First-principles data

r2SCAN+rVV10 predicts that Ta3Ti2 [R-3m] has a density of 12.02 g/cm³, an energy above competing phases of 71 meV/atom, a cohesive energy of 6.90 eV/atom and a states at Fermi level of 1.30 per eV per atom.